Simulation summary

LaIrPdSb2 in P4/nmm; DFT (PBEsol); unit cell volume (10 atoms): 218.2 Å³; volume per atom: 21.82 Å³
Pd5GaP in P4/mmm; r2SCAN+rVV10+SOC; unit cell volume: 102.1 Å³; number of atoms in the cell: 7
orthorhombic Ba2Ir2RhAuB4 in C222; DFT-LDA; conventional cell volume: 338.5 Å³; number of formula units Z: 2; volume per atom: 16.93 Å³
rhombohedral ordered CdSe0.2Te0.8 in R3m; DFT (PBE); volume of the conventional unit cell (hexagonal axes, 30 atoms): 1047 Å³
triclinic MnCrTi2O6 in P1; r2SCAN+U; volume of the conventional unit cell (10 atoms): 105.6 Å³
cubic Pb4Ru4O13 in F-43m; r2SCAN meta-GGA; cell volume V: 1089 Å³; number of formula units Z: 4; volume per atom: 12.97 Å³
tetragonal PbCaW2S6 in P4/mmm; DFT (PBEsol); volume of the conventional unit cell: 206.4 Å³; number of atoms in the cell: 10; volume per atom: 20.64 Å³
rhombohedral LuMo(PO4)3 in R-3; r2SCAN meta-GGA; volume of the conventional unit cell (hexagonal axes, 102 atoms): 1513 Å³
rhombohedral BiSbS3 in R3m; vdW-DF-cx; cell volume (hexagonal axes): 373.6 Å³; number of atoms in the cell: 15
monoclinic BiCdO2Cl in P21/m; r2SCAN meta-GGA; cell volume V: 190.1 Å³; number of atoms in the cell: 10; volume per atom: 19.01 Å³
rhombohedral Bi; DFT-LDA; volume of the conventional unit cell (hexagonal axes): 203.4 Å³; number of atoms in the cell: 6; volume per atom: 33.89 Å³
trigonal ordered Cd0.5Mg0.5S0.5Se0.5 in P3m1; vdW-DF-cx; conventional cell volume (4 atoms): 103.2 Å³